{"formula": "CuLiK2Te2", "sg": "P-4m2", "xc": "r2SCAN+rVV10", "ρ [g/cm3]": 4.06, "energy above the lowest-energy combination of other phases [meV per atom]": 35, "cohesive energy Ec [eV/atom]": 3.04}
{"formula": "ordered TlI1.5Br0.5", "sg": "P4/mmm", "xc": "r2SCAN+rVV10", "remark": "without LO-TO splitting", "highest Γ-point phonon frequency [cm⁻¹]": 176}